Computed values

wurtzite AlN (P63mc, #186), start: r²SCAN / G0W0 from r2SCAN / lowest direct r2SCAN+G0W0 bandgap: 6.37 eV / offset of the smallest direct gap above the band gap in G0W0 starting from r2SCAN: 0.00 eV [expt.: band gap = 6.2 eV (wurtzite, 300 K, direct)]
ReSi18(NH)9(NH2)N20 (P1, #1) / G0W0 from r2SCAN / lowest direct r2SCAN+G0W0 bandgap: 3.58 eV / offset of the smallest direct gap above the band gap in G0W0 starting from r2SCAN: 0.03 eV
K2NaSbSeS3 (Cm, #8), start: r²SCAN / G0W0 from r2SCAN / lowest direct r2SCAN+G0W0 bandgap: 3.86 eV / offset of the smallest direct gap above the band gap in G0W0 starting from r2SCAN: 0.00 eV